Calculated properties

compound	symmetry	system	theory	remark	result	expt.
hexagonal YbHgSn	P6$_3$mc, No. 186	-	DFT-r2SCAN	-	plasma energy in r2SCAN 2.21 eV; resistivity at 300 K of a square wire 8 nm wide in r2SCAN 75.0 μΩ cm; phonon-limited resistivity at 77 K by Ziman's formula in r2SCAN 9.23 μΩ cm; rise of the phonon-limited resistivity with temperature at 300 K in r2SCAN 0.341 % per K; Drude lifetime of the electrons at 300 K in r2SCAN 24.2 fs; ratio of the highest to the lowest resistivity by direction 2.29	-
orthorhombic HfTaPt$_6$	Pmm2, No. 25	-	DFT-PBE	-	volume 16.2 Å³/atom	-
cubic Au$_3$NbTe$_4$	P$\bar{4}$3m, No. 215	temperature: 300, bands: hse06, carriers: electrons, doping: 19	AMSET without the carriers' screening of phonons (r2SCAN's bands fitted to HSE06's, with spin-orbit coupling)	-	mobility of electrons at 300 K by AMSET 23 cm²/(V s); mobility of electrons at 300 K by AMSET along the second-best axis 23 cm²/(V s); share of polar phonons in the pure crystal's scattering of electrons at 300 K 82 %; rate at which polar phonons scatter electrons in the pure crystal at 300 K 36.4 per ps; mobility with 10¹⁹ electrons per cm³ at 300 K by AMSET 14 cm²/(V s); conductivity with 10¹⁹ electrons per cm³ at 300 K by AMSET 23 S/cm	-
Ag	Fm-3m	-1% biaxial strain in the (001) plane	DFT-r2SCAN	-	resistivity from phonons at 300 K (in the basal plane) 1.749 μΩ cm; resistivity from phonons at 300 K (along c) 1.766 μΩ cm; electron-phonon coupling constant λ 0.139; electrons' mean free path at 300 K 49.94 nm	unstrained Ag (Fm-3m): resistivity = 1.6 μΩ cm (300 K), resistivity = 1.59 μΩ cm (bulk), electron–phonon coupling constant = 0.1 (empirical, from tunnelling, Tc and specific heat)
LiBaP	P-6m2	-	HSEsol	-	net moment 0.00 μB/atom	-
TiNi	Cmcm	on the lattice of ZrNi	PBEsol+SOC	-	density of states within about 0.2 eV of the Fermi level 0.967 states/eV per atom; mean Fermi velocity 2.110 10⁵ m/s	-
orthorhombic Ba$_2$Ge	Pnma, No. 62	-	DFT-HSE06	-	theoretical least direct gap 0.30 eV	-
trigonal BaLaAu$_2$Sb$_2$	P$\bar{3}$m1, No. 164	-	linear response in PBEsol	-	electron-phonon coupling λ 0.59	-
triclinic SrAcVTcO$_6$	P$\bar{1}$, No. 2	-	DFT-r2SCAN	-	density 7.46 g/cm³; cohesive energy 6.20 eV/atom	-
tetragonal Th(CN$_2$)$_2$	P4/mmm, No. 123	-	DFT-r2SCAN	-	volume 13.4 Å³/atom	-
Ni2MnAl	I4/mmm	-	DFT-r2SCAN	-	density 6.90 g/cm³; energy above competing phases -21 meV/atom; cohesive energy 4.54 eV/atom; states at Fermi level 0.42 per eV per atom	-
tetragonal LuPuO$_4$	P4/mmm, No. 123	-	DFT-r2SCAN	the magnetic order is undecided	largest atomic moment 2.92 μB; magnetisation 0.48 T; lead of parallel spins over the best other order 0.0 meV per magnetic atom	-
cubic perovskite RbCaH$_3$	-	-	DFT-r2SCAN	-	binding energy of a hydrogen-like donor 112.71 meV; orbital radius of a hydrogen-like donor 6.7 Å; static permittivity that screens a point charge 9.7	-
tetragonal Ta$_3$Co$_5$B$_2$	P4/mbm, No. 127	double counting: fixed, kelvin: 600	PBEsol+DMFT at 600 K with a fixed double counting	-	magnetic ions' share of the states at the poorer edge of the gap by DMFT, taken as 0 if there is no gap or a wide band sets it 0.0 %	-
Bi$_2$Te$_3$	-	sheet, parallel-stacked bilayer with Te directly above non-interfacial Te	SevenNet-l3i5+D3(BJ) (machine-learned potential)	-	binding energy of the two layers 0.449 J/m²	-
hexagonal Ca$_2$PbCl$_6$	P$\bar{6}$2m, No. 189	-	DD-RSH-CAM with spin-orbit coupling	-	theoretical excess of the least direct gap over the band gap by DD-RSH-CAM 0.51 eV	-